First-principles data

DFT-HSE06 predicts that the O vacancy (V_O) in SnO glass (atomic ratio Sn:O = 33.3:66.7) (mean over sites) (remark: this method failed its lab check; a learned potential made the glass; only 1 of 6 sites gave a value) has an Anderson effective correlation energy U for the +1 charge state of -0.44 eV.
r²SCAN+rVV10 predicts that cubic MgS (100) on top of InSe (0001) [P-6m2] has a work of separation of 0.30 J/m², a shortest nearest-neighbor distance across the interface of 3.26 Å and a dipole-induced potential shift at the interface of 0.01 eV.
DFT-r2SCAN predicts that AlZnNiSc (No. 216) (remark: metallic, and in good metals electrons carry most of the heat) has a Pugh ratio (K/G) of 2.25, a longitudinal sound velocity vL of 5.86 km s⁻¹, a shear sound velocity of 3.10 km s⁻¹, an average sound velocity of 3.46 km s⁻¹, a TD of 421 K and a lower limit of lattice thermal conductivity of 1.1 W/m·K.
DFT-r2SCAN predicts that the Zn5Sr(10-11) surface (No. 191) (top layer SrZn2, then Zn) has an electron work function of 2.99 eV.
DFT-r2SCAN gives Zn2BaSi2O7 (No. 63) an RMS atomic displacement (Ba, a axis, 298 K) of 0.108 Å, an rms displacement of Ba along the b axis at 298 K of 0.119 Å, an rms displacement of Ba along c at 298 K of 0.088 Å, an RMS atomic displacement (Zn, a axis, 298 K) of 0.088 Å, an rms displacement of Zn along the b axis at 298 K of 0.100 Å and an rms displacement of Zn along c at 298 K of 0.086 Å.
r²SCAN+rVV10 predicts that C16H14Br2CuN2O4 (C2/c) has a formation energy relative to the convex hull of 392 meV per atom, a cohesive energy of 4.81 eV atom⁻¹ and a ρ_calc of 2.17 g/cm3.
DFT-r2SCAN gives the potassium hexafluoroniobate(110) surface (No. 132) a surface energy of 0.16 J/m².
r²SCAN+rVV10 with HSE06 band edges gives the monoclinic In2Ge2O7 (010)/orthorhombic Gd3NbO7 (111) heterointerface (remark: 4f levels left out) a valence band offset (In2Ge2O7 relative to Gd3NbO7) of -1.97 eV and a conduction band offset (In2Ge2O7 relative to Gd3NbO7) of -2.35 eV.
PBEsol on HSE06 bands with spin–orbit coupling predicts that n-type conduction in lead sulphide (No. 62) has a carrier drift mobility in the a direction at room temperature of 98 cm²/Vs, a 300 K charge-carrier drift mobility parallel to the b-axis of 130 cm²/Vs and a carrier drift mobility in the c direction at room temperature of 120 cm²/Vs.
PET-OMat-S (machine-learned potential) gives Pd on the Pt site (Pd_Pt) (site 1 of 5) in Pt14MnNb (No. 123) (1 in 28) an energy of substitution of -0.21 eV.
DFT-PBEsol gives CdMgS2 (No. 156) an average volume per atom of 23.7 A^3/atom.
DFT-r2SCAN gives Pd2YLa2 (No. 127) a ρλ along the worst axis of 23.8 ×10⁻¹⁶ Ω m².
r²SCAN+U gives Ba2MgV2Si4O14 (P1) a main component Vzz of the EFG tensor at Mg of -3.85 ×10²¹ V/m², an EFG asymmetry (Mg) of 0.89, a modulus of the magnesium nuclear quadrupole coupling e²Qq/h of 18.5 MHz and a highest Mg NQR frequency of 4.99 MHz.
DFT-r2SCAN predicts that PuCeBa2O6 (No. 14) has a magnetic polarization J of 0.27 T.
r²SCAN+rVV10 gives orthorhombic PtGe (001) on top of SiC (110) [F-43m] (remark: this method failed a lab check: work of separation) a work of separation of 2.48 J/m².
DFT-PBEsol predicts that Y17Zr20N40 (R3m) has a formation energy per atom of -1.82 eV atom⁻¹.
r²SCAN+rVV10 predicts that Ag5AcRa2S6 (No. 12) has an occupied S 3p band centre relative to the VBM of -2.46 eV.
r²SCAN+rVV10 predicts that Cu2CeBa2Se5 (No. 12) has a mean atoms-in-molecules (AIM) charge on Ba of 1.44 e, a mean atoms-in-molecules (AIM) charge on Ce of 1.80 e, a mean atoms-in-molecules (AIM) charge on Cu of 0.36 e and a mean atoms-in-molecules (AIM) charge on Se of -1.08 e.
DFT-r2SCAN predicts that Nb2Mg3O8 (No. 88) has an average volume per atom of 11.3 A^3/atom.
DFT-PBEsol predicts that Ta5S8 (C2/m) has an average volume per atom of 17.9 A^3/atom.
r²SCAN+rVV10 predicts that In3ScNa2Te6 (No. 164) has a formation energy per atom of -0.84 eV atom⁻¹.
r²SCAN with hybrid band edges predicts that amorphous La0.5Si0.5O1.07N0.46 on GaN (remark: a learned potential made the glass; this method failed a lab check: barrier for electrons) has a conduction band offset (La0.5Si0.5O1.07N0.46 relative to GaN) of 1.754 eV.
DFT-r2SCAN predicts that Ca9Ga10Nb2Si6O42 (P1) has a formation energy relative to the convex hull of 47 meV per atom, a cohesive energy of 5.76 eV atom⁻¹ and a ρ_calc of 4.10 g/cm3.
DFT-r2SCAN predicts that Cd6MgCaBaP6 (No. 149) has a formation energy per atom of -0.56 eV atom⁻¹.
r²SCAN+rVV10 with HSE06 band edges gives the orthorhombic PbBr2 (001)/cubic GaAs (111)B heterointerface a valence band offset (PbBr2 relative to GaAs) of -2.02 eV and a conduction band offset (PbBr2 relative to GaAs) of 0.188 eV.
r²SCAN+rVV10 predicts that HfAgCsBr6 (No. 163) has a main component Vzz of the EFG tensor at Cs of -5.13 ×10²¹ V/m², an EFG asymmetry (Cs) of 0.00, a modulus of the cesium nuclear quadrupole coupling e²Qq/h of 0.425 MHz, a highest Cs NQR frequency of 0.091 MHz, a main component Vzz of the EFG tensor at Ag of 1.11 ×10²¹ V/m² and an EFG asymmetry (Ag) of 0.00.
r²SCAN with spin–orbit coupling gives Rb2CeB2O6 (No. 166) a valence-band spin-splitting energy of 0.00 meV, a valence-band linear Rashba/Dresselhaus spin-splitting coefficient of 0.00 eV Å, a spin splitting of the conduction band of 0.00 meV and a spin-splitting parameter α of the conduction band of 0.00 eV Å.
DFT-HSE06 gives OsBaGeO6 (No. 149) (+1.2% shear strain between [1-100] and [11-20]) a theoretical electronic band gap of 1.50 eV.
DFT-r2SCAN predicts that PdHfF6 (Fm-3m) has a maximum spin moment within an atomic sphere of 1.48 μB.
DFT-r2SCAN predicts that Cu5MgY4 (No. 123) has a ρλ along the worst axis of 16.8 ×10⁻¹⁶ Ω m².
r²SCAN with spin–orbit coupling predicts that RbOH·3H2O (No. 14) has a valence-band spin-splitting energy of 0.00 meV, a valence-band linear Rashba/Dresselhaus spin-splitting coefficient of 0.00 eV Å, a spin splitting of the conduction band of 0.00 meV and a spin-splitting parameter α of the conduction band of 0.00 eV Å.
DFT-r2SCAN predicts that the 193Ir Mössbauer spectrum of Sr2NiIr2 (Immm) has an Ir isomer shift relative to Ir metal of 2.25 mm/s.